Task: estimate the MACE-MPA-0 (machine-learned potential) result for SrBe2P2 (space group I4/mmm).
Answer: unit-cell volume 170.1 Å³ and number of atoms in the cell 10

Task: estimate the LDA result for LiSi (space group P3m1).
Answer: unit cell volume 65.95 Å³ and number of formula units Z 2